Calculated properties

formula  space group  system  theory  result
rubidium yttrium sulfide RbYS$_{4}$  P4/nbm, #125  at 600 kelvin  DFT (r2SCAN)  median phonon group velocity (heat-carrying modes, κ$_{max}$ direction) 1.9 km/s; median lifetime of heat-carrying phonons along the direction of highest thermal conductivity 2.3 ps
KLuS2  R-3m  at 300 K  DFT (r2SCAN)  median phonon group velocity (heat-carrying modes, κ$_{max}$ direction) 1.6 km/s; median lifetime of heat-carrying phonons along the direction of highest thermal conductivity 12 ps
MgTeO$_{4}$  Cmmm, #65  at 300 kelvin  DFT (r2SCAN)  median v$_{g}$ (heat carriers, lowest-κ direction) 2.3 km/s; median lifetime of the phonons responsible for heat conduction along the hardest heat-flow direction 16 ps
silver iron fluoride AgFeF$_{5}$  C2/c, #15  at 300 kelvin  r2SCAN+U  median v$_{g}$ (heat carriers, lowest-κ direction) 1.6 km/s; median lifetime of the phonons responsible for heat conduction along the hardest heat-flow direction 1.8 ps
KSmF4  Pnma  at 600 K  DFT (r2SCAN)  median phonon group velocity (heat-carrying modes, κ$_{max}$ direction) 2.0 km/s; median lifetime of heat-carrying phonons along the direction of highest thermal conductivity 1.6 ps
stillwellite-type barium borophosphate  -  at 600 kelvin  DFT (r2SCAN)  median phonon group velocity (heat-carrying modes, κ$_{max}$ direction) 2.6 km/s; median lifetime of heat-carrying phonons along the direction of highest thermal conductivity 0.60 ps